Q: What does HSE06 hybrid DFT give for Hf2CaBa3O8 (No. 164)?
A: The conventional cell volume is 251.5 Å³, the number of formula units Z is 1 and the volume per atom is 17.96 Å³.

Task: estimate the r2SCAN meta-GGA result for Al3Ga4AuCa2 (No. 115).
Answer: cell volume 199.1 Å³ and number of formula units Z 1

Task: estimate the MACE-MPA-0 (machine-learned potential) result for Al2GaMn (No. 139).
Answer: volume of the conventional unit cell (8 atoms) 113.1 Å³

Q: What does DFT (PBEsol) give for In3As2Sb (No. 156)?
A: The cell volume is 182.1 Å³, the number of formula units Z is 1 and the volume per atom is 30.34 Å³.